* cubic TiFeRhSi (F-43m): r2SCAN meta-GGA E_hull 62 meV per atom, energy of cohesion 5.57 eV/atom, density of states at the Fermi level 0.30 per eV per atom, unrenormalised electronic heat capacity coefficient 2.84 mJ/(mol K²), volumetric mass density 7.63 g cm⁻³
* orthorhombic PtAu2Zn4 (Cmmm): r2SCAN meta-GGA E_hull 53 meV per atom, energy of cohesion 2.93 eV/atom, density of states at the Fermi level 0.29 per eV per atom, unrenormalised electronic heat capacity coefficient 4.76 mJ/(mol K²), volumetric mass density 12.4 g cm⁻³, E_form (SOC) -0.297 eV/atom
* tetragonal La2Pd3AlSi4 (P-4m2): r2SCAN meta-GGA E_hull 36 meV per atom, energy of cohesion 5.12 eV/atom, density of states at the Fermi level 0.35 per eV per atom, unrenormalised electronic heat capacity coefficient 8.2 mJ/(mol K²), volumetric mass density 6.61 g cm⁻³
* ReSi (P213): r2SCAN meta-GGA E_hull 52 meV per atom, energy of cohesion 6.40 eV/atom, density of states at the Fermi level 0.62 per eV per atom, unrenormalised electronic heat capacity coefficient 2.90 mJ/(mol K²), volumetric mass density 13.13 g cm⁻³, E_form (SOC) -0.254 eV/atom [experimental value: Sommerfeld coefficient 4.28 mJ/(mol K²) (FeSi type), density 13.1 g/cm³ (FeSi type (B20), X-ray), formation enthalpy -0.273 eV/atom (298 K)]